## SrPbLa2Ni2Ru2O12 [R3]
r²SCAN results
crystal density: 7.43 g cm⁻³
formation energy ΔEcp relative to the most competing phases: 8 meV/atom
E_coh: 5.51 eV/atom